Computed values

Calculations on SrS(100) with a TaS2(0001) overlayer with r2SCAN+rVV10 with HSE06 band edges (remark: this method failed a lab check: a barrier's change between two metals on one substrate) yield an n-type Schottky barrier of 3.07 eV and a p-type Schottky barrier of 0.350 eV. Calculations on Si(110) covered by GdSi, with Cl segregated at the interface with r2SCAN with HSE06 band edges (remark: this method failed its lab check; 4f levels left out) yield an n-type Schottky barrier of 0.42 eV and a p-type Schottky barrier of 0.70 eV. Calculations on the LiCl(001)/Al(001) interface with r2SCAN+rVV10 with HSE06 band edges yield an n-type Schottky barrier of 4.11 eV. With r2SCAN with HSE06 band edges, we obtain for Si(001) covered by IrSi, with S segregated at the interface (remark: this method failed its lab check) an n-type Schottky barrier of 0.52 eV and a p-type Schottky barrier of 0.60 eV.